{"compound": "PtSm₂BaO₅", "space_group": "P4/mbm", "system": "absolute temperature 600 K", "method": "r²SCAN", "phonon thermal conductivity (κ_ph) [W m-1 K-1]": 1.8, "isotopically pure lattice thermal conductivity [W m-1 K-1]": 1.8, "lattice thermal conductivity of a polycrystal with 100 nm grains [W m-1 K-1]": 1.7, "thermal diffusivity of the lattice [mm²/s]": 0.69, "volumetric specific heat at constant volume [MJ/(m³ K)]": 2.68, "anharmonic phonon line width in % of frequency (heat-capacity-weighted average)": 6.7}
{"compound": "AlMg₂Sr₂LiN₄", "space_group": "P1", "method": "HSE06", "theoretical smallest direct gap [eV]": 2.92, "theoretical band gap including spin-orbit coupling [eV]": 2.92}